DFT results

Task: estimate the r2SCAN+rVV10 result for LiB4N4 in C2/m, No. 12.
Answer: unit cell volume 328.3 Å³ and number of atoms in the cell 36

Task: estimate the r2SCAN result for BeLi2SiS4 in Pmn2_1, No. 31.
Answer: unit cell volume 285.3 Å³ and number of atoms in the cell 16

Q: What does PBEsol give for Sc2LuYO6 in P-3m1, No. 164?
A: The unit cell volume is 131.0 Å³ and the number of formula units Z is 1.

Task: estimate the LDA+U result for PuRbCO5 in P6_3/mmc, No. 194 (remark: doubtful: it relaxed to a cell whose proportions differ from the given one's by over 8%).
Answer: unit cell volume 220.0 Å³, number of formula units Z 2 and volume per atom 13.75 Å³

Q: What does r2SCAN+U give for Ni3Mg5O8 in R-3m, No. 166?
A: The unit cell volume (hexagonal axes, Z = 3) is 443.0 Å³ and the volume per atom is 9.230 Å³.

Q: What does r2SCAN give for Ni2Pd3 in C2/c?
A: The unit cell volume is 269.2 Å³ and the number of formula units Z is 4.

Q: What does PBE+D3(BJ) give for ordered In0.8Al0.2P0.6As0.4 in P1, No. 1?
A: The unit cell volume (10 atoms) is 256.6 Å³ and the volume per atom is 25.66 Å³.

Task: estimate the HSE06 result for HgHf2N in P6_3/mmc, No. 194.
Answer: unit cell volume 132.9 Å³ and number of formula units Z 2

Q: What does r2SCAN give for ordered Cs0.5Rb1.5MnSb2 in Amm2, No. 38?
A: The unit cell volume (20 atoms) is 767.5 Å³ and the volume per atom is 38.38 Å³.

Task: estimate the r2SCAN result for Pr2O2CN2 in P-3m1, No. 164.
Answer: unit cell volume 113.3 Å³ and number of atoms in the cell 7

Task: estimate the r2SCAN+D3(BJ) result for C16H12N8Se2 in P-1, No. 2.
Answer: unit cell volume 399.2 Å³ and number of formula units Z 1

Q: What does PBEsol give for PtReS2Te2 in Imm2, No. 44?
A: The unit cell volume (Z = 4) is 553.9 Å³.

Q: What does PET-OMat-S+D3(BJ) (machine-learned potential) give for GaIn5N6 in P31m, No. 157?
A: The unit cell volume (12 atoms) is 179.5 Å³.

Q: What does r2SCAN give for ZnPd2 in Pnma, No. 62?
A: The unit cell volume (12 atoms) is 172.2 Å³.

Task: estimate the r2SCAN+D4 result for KCs2OI in P4/mmm, No. 123.
Answer: unit cell volume (Z = 1) 184.3 Å³

Q: What does HSE06 give for TaMgLaSrO6 in Pc, No. 7?
A: The unit cell volume (Z = 2) is 253.8 Å³.

Q: What does r2SCAN give for AgNi2In in P63/mmc?
A: The unit cell volume (8 atoms) is 120.7 Å³ and the volume per atom is 15.09 Å³.

Q: What does r2SCAN give for Al5IrSc in P4/mmm, No. 123?
A: The unit cell volume is 119.1 Å³ and the number of formula units Z is 1.

Task: estimate the r2SCAN result for InNi4Nb in Cmcm, No. 63.
Answer: unit cell volume 326.4 Å³ and number of formula units Z 4

Q: What does rigid-ion Morse (force field) give for Sn2ZnCoO6 in R3, No. 146?
A: The unit cell volume (hexagonal axes, Z = 3) is 340.6 Å³.

Task: estimate the SevenNet-l3i5 (machine-learned potential) result for CdZn3S4 in P-43m, No. 215.
Answer: unit cell volume 173.0 Å³, number of formula units Z 1 and volume per atom 21.62 Å³

Task: estimate the PBE result for InCuO2 in P3m1, No. 156.
Answer: unit cell volume (Z = 1) 57.53 Å³

Q: What does PBE give for LiAg2 in P-3m1?
A: The unit cell volume (3 atoms) is 50.99 Å³.

Task: estimate the r2SCAN result for Al2Zn2Yb in I4/mmm, No. 139.
Answer: unit cell volume 183.5 Å³ and number of formula units Z 2